Calculated properties

ScPd8Ga2 [C2/m, #12] by r2SCAN → number of electrons in occupied 4p states per Ga atom 2.1, band center ε_4p − E_F of occupied Ga states -3.87 eV
Ce6Mg23Sn [Fm-3m, #225] by r2SCAN → number of electrons in occupied 5p states per Sn atom 3.0, band center ε_5p − E_F of occupied Sn states -1.40 eV
BaAu2Te2S6 [P-1] by r2SCAN+rVV10 → number of electrons in occupied 5p states per Ba atom 6.0, mean energy of the filled barium 5p states measured from the valence band edge -12.20 eV, number of electrons in occupied 5d states per Au atom 9.6, mean energy of the filled gold 5d states measured from the valence band edge -2.55 eV, number of electrons in occupied 5s states per Te atom 1.8, mean energy of the filled tellurium 5s states measured from the valence band edge -11.53 eV
V4Mo3Pd [P4/mmm] by r2SCAN → number of electrons in occupied 3d states per V atom 3.8, band center ε_3d − E_F of occupied V states -1.97 eV, number of electrons in occupied 4d states per Mo atom 5.4, band center ε_4d − E_F of occupied Mo states -2.37 eV, number of electrons in occupied 4d states per Pd atom 9.1, band center ε_4d − E_F of occupied Pd states -4.37 eV
SrCu4Zn9 [I4/mcm, #140] by r2SCAN → number of electrons in occupied 3d states per Cu atom 9.8, band center ε_3d − E_F of occupied Cu states -3.19 eV, number of electrons in occupied 3d states per Zn atom 10, band center ε_3d − E_F of occupied Zn states -7.51 eV
K3AlBr6 [Cmc21] by r2SCAN+rVV10 → number of electrons in occupied 3p states per K atom 6.0, mean energy of the filled potassium 3p states measured from the valence band edge -12.33 eV, number of electrons in occupied 3p states per Al atom 1.5, number of electrons in occupied 4p states per Br atom 5.6, mean energy of the filled bromine 4p states measured from the valence band edge -1.85 eV
Mg4ScS5 [I4/mmm, #139] by r2SCAN → number of electrons in occupied 3d states per Sc atom 2.0, number of electrons in occupied 3p states per S atom 5.3, band center ε_3p − E_F of occupied S states -5.51 eV
TaVMoRu [P4mm, #99] by r2SCAN → number of electrons in occupied 5d states per Ta atom 3.8, band center ε_5d − E_F of occupied Ta states -3.05 eV, number of electrons in occupied 3d states per V atom 3.8, band center ε_3d − E_F of occupied V states -2.23 eV, number of electrons in occupied 4d states per Mo atom 5.4, band center ε_4d − E_F of occupied Mo states -2.49 eV
Sc6C2NS2 [C2/m] by r2SCAN → number of electrons in occupied 3p states per S atom 4.8, band center ε_3p − E_F of occupied S states -4.90 eV
HfZr3C4 [Pm-3m] by r2SCAN → number of electrons in occupied 5d states per Hf atom 2.7, number of electrons in occupied 4d states per Zr atom 2.7, number of electrons in occupied 2p states per C atom 3.3, band center ε_2p − E_F of occupied C states -2.63 eV
K3YTe2O9 [P63/mmc, #194] by r2SCAN → number of electrons in occupied 3p states per K atom 6.0, mean energy of the filled potassium 3p states measured from the valence band edge -11.52 eV, number of electrons in occupied 4d states per Y atom 1.3, mean energy of the filled yttrium 4d states measured from the valence band edge -2.90 eV, number of electrons in occupied 5s states per Te atom 0.7, mean energy of the filled tellurium 5s states measured from the valence band edge -9.21 eV
KNaHgTe2 [I-4m2, #119] by r2SCAN+rVV10 → number of electrons in occupied 5p states per Te atom 5.0, mean energy of the filled tellurium 5p states measured from the valence band edge -1.62 eV